SbRuO3 (space group R3c) | vdW-DF-cx | unit cell volume (hexagonal axes): 346.4 Å³ | number of formula units Z: 6
Co₃PtGe₂ (space group P-6m2, hexagonal) | DFT-r2SCAN | unit-cell volume: 77.47 Å³ | number of formula units Z: 1
HoFe2Al (space group Pmma) | DFT-r2SCAN | unit cell volume (Z = 2): 136.0 Å³
ZnSb₂ (space group Pa-3, cubic) | r2SCAN+D4 | unit cell volume: 295.3 Å³ | number of formula units Z: 4
HfSc₂O₂ (space group Immm, orthorhombic) | AM05 | unit cell volume (Z = 2): 132.7 Å³
Zn₃Be₃Se₄Te₂ (space group P3m1, trigonal) | DFT-PBEsol | unit cell volume (12 atoms): 257.8 Å³ | volume per atom: 21.48 Å³
AlTiN (space group P3m1) | DFT-r2SCAN | unit cell volume (12 atoms): 148.2 Å³
TiHf (space group C2/m, monoclinic) | PET-MAD-S 1.6 (machine-learned potential) | volume of the conventional unit cell: 160.9 Å³ | number of atoms in the cell: 8 | volume per atom: 20.11 Å³
α-cristobalite germanium dioxide (space group P4₁2₁2, tetragonal) | PET-OMAD-S (machine-learned potential) | cell volume V: 177.9 Å³ | number of atoms in the cell: 12
BaSeI (space group Immm) | TPSS | unit cell volume: 504.6 Å³ | number of atoms in the cell: 12
Fe₂CuCsSe₄ (space group Pma2, orthorhombic) | DFT-r2SCAN | unit cell volume (Z = 2): 476.3 Å³
rock-salt InAs (space group Fm-3m) | DFT-PBEsol | volume of the conventional unit cell (Z = 4): 180.9 Å³
ZnTl₂GeO₄ (space group I-4, tetragonal) | DFT-r2SCAN | unit cell volume: 257.4 Å³ | number of atoms in the cell: 16 | volume per atom: 16.09 Å³
Mo₃WS₈ (space group Cm, monoclinic) | PBE+D3(BJ) | unit cell volume: 413.3 Å³ | number of atoms in the cell: 24
Ba2MgCdZn2Se6 (space group C2/m) | SOGGA | conventional cell volume: 587.5 Å³ | number of formula units Z: 2 | volume per atom: 24.48 Å³
SiAl2C (space group R-3m) | DFT-PBEsol | volume of the conventional unit cell (hexagonal axes): 168.6 Å³ | number of formula units Z: 3